Simulation summary

Within CHGNet 0.3.0 (machine-learned potential), Ca₂Ni₃O₅ [Immm, No. 71] is found to have a volume of the conventional unit cell (20 atoms) of 233.5 Å³. Within DFT (LDA), La₂InGe [Fm-3m, No. 225] is found to have a unit cell volume (Z = 4) of 433.2 Å³. MgLaNi2Sb2 [P-3m1] was studied in DFT-PBEsol, where its volume of the conventional unit cell equals 118.0 Å³ and its number of atoms in the cell equals 6. PrIrGe [Pnma] was studied in DFT-PBEsol, where its volume of the unit cell equals 225.3 Å³ and its number of atoms in the cell equals 12.